Simulation summary

WSBr4 in I4, #79, gap: HSE06, wavelength: 589, thickness: 500 by r²SCAN+D4 with independent particles and HSE06's gap, where absorption reaches 1 per μm (remark: by direct transitions alone, 0.10 eV above the indirect gap) → E(α = 1 μm⁻¹) 2.31 eV
AsSeBr in P21/m, #11 by an independent-particle absorption spectrum (r²SCAN, shifted to HSE06's gap) (remark: by direct transitions alone, 0.12 eV above the indirect gap) → E(α = 1 μm⁻¹) 1.74 eV
AcSeBr in P21/c, #14 by r²SCAN with independent particles and HSE06's gap, where absorption reaches 1 per μm (remark: by direct transitions alone, 0.08 eV above the indirect gap) → E(α = 1 μm⁻¹) 3.88 eV
Ge2ON2 in Cmc21 by r²SCAN with independent particles and HSE06's gap, where absorption reaches 1 per μm (remark: by direct transitions alone, 0.26 eV above the indirect gap) → E(α = 1 μm⁻¹) 4.69 eV
PtSc6Cl10 in P-1, #2 by r²SCAN+rVV10 with independent particles and HSE06's gap, where absorption reaches 1 per μm (remark: by direct transitions alone, 0.09 eV above the indirect gap) → E(α = 1 μm⁻¹) 1.33 eV
SrGaSnH in P3m1, #156 by r²SCAN with independent particles and G0W0's gap, where absorption reaches 1 per μm (remark: by direct transitions alone, 0.31 eV above the indirect gap) → E(α = 1 μm⁻¹) 1.35 eV